First-principles data

Within r²SCAN, orthorhombic RbBaVSe4 (rubidium barium vanadium selenide) (Pnma) is found to have a cell volume V (28 atoms) of 876.1 Å³.
Within MACE-MPA-0 (machine-learned potential), orthorhombic NaLi2Se9 (sodium lithium selenide) (Imm2) is found to have a cell volume V of 620.5 Å³ and a number of atoms in the cell of 24.
RuTaO5 (P21/c) was studied in r²SCAN, where its conventional cell volume equals 317.8 Å³ and its number of atoms in the cell equals 28.
orthorhombic Hf3ZrO8 (hafnium zirconium oxide) (Pmm2) was studied in GGA-PBE, where its conventional cell volume equals 135.6 Å³, its number of formula units Z equals 1 and its volume per atom equals 11.30 Å³.
monoclinic Al2As4In4NSb (Pm) was studied in LDA, where its unit-cell volume (12 atoms) equals 291.2 Å³.
Within AM05, rhombohedral TaPdS2 (tantalum palladium sulfide) (R-3m) is found to have a unit cell volume (hexagonal axes, Z = 3) of 205.4 Å³.
Within AM05, MnP-type GeRh is found to have a cell volume V (Z = 4) of 117.7 Å³ and a volume per atom of 14.71 Å³.
Within MACE-MPA-0 (machine-learned potential), monoclinic Pd3Ni5Si8 (palladium nickel silicide) (Pm) is found to have a conventional cell volume of 209.9 Å³, a number of atoms in the cell of 16 and a volume per atom of 13.12 Å³.